crystal	symmetry	functional	result
LaAgPF	P4/nmm	r²SCAN	energy above hull 8 meV/atom; cohesive energy 4.88 eV/atom; density 6.74 g/cm³
triclinic C10H8Cl2N2S2Si	P-1, No. 2	r2SCAN+rVV10	energy above hull 245 meV/atom; cohesive energy 4.94 eV/atom; density 1.72 g/cm³
TlBi2InO6	R3	r²SCAN	energy above hull 35 meV/atom; cohesive energy 3.87 eV/atom; density 9.20 g/cm³; formation energy with spin-orbit coupling -1.164 eV/atom
TlAsO2	Cc	r2SCAN+rVV10	energy above hull 0.0 meV/atom; cohesive energy 3.95 eV/atom; density 7.05 g/cm³; formation energy with spin-orbit coupling -1.131 eV/atom